Calculated properties

According to r²SCAN+rVV10 with independent particles and HSE06's gap, thallium antimony ditelluride (R3̄m, No. 166) (gap: HSE06, wavelength: 589, thickness: 500) has an electronic permittivity by independent particles of 29.78.
According to r²SCAN with independent particles and r²SCAN's gap, Li₂MgGeS₄ (I4̄, No. 82) (gap: own, wavelength: 589, thickness: 500) has an electronic permittivity by independent particles of 4.56.